Computed values

Compound, Symmetry, Functional, Binding energy of the first direct exciton [eV], First bright exciton energy EX [eV], Refractive index at 589 nm including excitonic effects
sodium bismuth fluoride Na₅BiF₈, C2/m, HSE06+BSE, 2.413, 4.024, 1.547